Computed values

MgZn5S6 [C222] (-3% uniaxial strain along [001]) was studied in WC, where its photon energy at which the absorption coefficient reaches 10 μm⁻¹ equals 3.599 eV, its R(589 nm) equals 21.45 %, its real refractive index (589 nm) equals 2.725, its k at 589 nm equals 0.011, its real refractive index (193 nm) equals 2.195 and its k at 193 nm equals 2.117.